First-principles data

Task: estimate the PBEsol+DMFT result for Cr6O (P-31m).
Answer: electronic heat capacity coefficient γ 24.906 mJ/(mol K²)

Q: What does PBEsol+DMFT give for ZrMoWN3 (Imm2)?
A: The electronic heat capacity coefficient γ is 6.996 mJ/(mol K²).

Q: What does PBEsol+DMFT give for La6IrNi (P-1)?
A: The electronic heat capacity coefficient γ is 23.496 mJ/(mol K²).

Task: estimate the PBEsol+DMFT result for Mo2SnC (R3m).
Answer: electronic heat capacity coefficient γ 6.788 mJ/(mol K²)

Q: What does PBEsol+DMFT give for NiPdIn4 (P4/mmm)?
A: The electronic heat capacity coefficient γ is 6.630 mJ/(mol K²).

Task: estimate the PBEsol+DMFT result for ordered Ti2Sn0.5Si0.5N (P-6m2).
Answer: electronic heat capacity coefficient γ 6.080 mJ/(mol K²)

Task: estimate the PBEsol+DMFT result for VGeS4 (I41md).
Answer: electronic heat capacity coefficient γ 11.550 mJ/(mol K²)

Task: estimate the PBEsol+DMFT result for Lu3Ru2Al (P4/mmm) (-2.4% biaxial strain in the (001) plane).
Answer: electronic heat capacity coefficient γ 7.110 mJ/(mol K²)

Q: What does PBEsol+DMFT give for CoSbTe (Pmn21) (on the lattice of IrSbTe)?
A: The electronic heat capacity coefficient γ is 2.172 mJ/(mol K²).

Q: What does PBEsol+DMFT give for Ni2AlB2 (Cmmm)?
A: The electronic heat capacity coefficient γ is 2.970 mJ/(mol K²).

Task: estimate the PBEsol+DMFT result for MgAu2CoC (P4/mmm).
Answer: electronic heat capacity coefficient γ 21.130 mJ/(mol K²)

Q: What does PBEsol+DMFT give for Nb2Al3 (P4/m)?
A: The electronic heat capacity coefficient γ is 8.220 mJ/(mol K²).

Q: What does PBEsol+DMFT give for Ti2ON (P4/mmm)?
A: The electronic heat capacity coefficient γ is 6.936 mJ/(mol K²).

Task: estimate the PBEsol+DMFT result for TiZnAl2 (I4/mmm).
Answer: electronic heat capacity coefficient γ 10.432 mJ/(mol K²)

Task: estimate the PBEsol+DMFT result for V2PdAgS4 (P-3m1).
Answer: electronic heat capacity coefficient γ 11.744 mJ/(mol K²)

Q: What does PBEsol+DMFT give for Re4FeAl5 (P4/mmm)?
A: The electronic heat capacity coefficient γ is 29.97 mJ/(mol K²).

Q: What does PBEsol+DMFT give for Co2GaGe (Fm-3m) (+0.75% uniaxial strain along [111])?
A: The electronic heat capacity coefficient γ is 26.676 mJ/(mol K²).

Task: estimate the PBEsol+DMFT result for HfCoNiGa (F-43m).
Answer: electronic heat capacity coefficient γ 13.764 mJ/(mol K²)

Task: estimate the PBEsol+DMFT result for a film with its surfaces parallel to the (100) planes of YIr2P2 (about 8 Å thick (on the ordered crystal's own axes), with Co for the outermost Ir).
Answer: electronic heat capacity coefficient γ 7.345 mJ/(mol K²)

Q: What does PBEsol+DMFT give for MoGe2 (P6222)?
A: The electronic heat capacity coefficient γ is 0.981 mJ/(mol K²).

Task: estimate the PBEsol+DMFT result for Mo3VS8 (Pmm2).
Answer: electronic heat capacity coefficient γ 7.92 mJ/(mol K²)

Task: estimate the PBEsol+DMFT result for SrNiAl2 (R3m).
Answer: electronic heat capacity coefficient γ 6.352 mJ/(mol K²)

Task: estimate the PBEsol+DMFT result for the (110) surface of NiAu (P4/nmm) (8.0 Å film).
Answer: electronic heat capacity coefficient γ 41.62 mJ/(mol K²)

Q: What does PBEsol+DMFT give for InGa3TiSb5 (R3m)?
A: The electronic heat capacity coefficient γ is 36.69 mJ/(mol K²).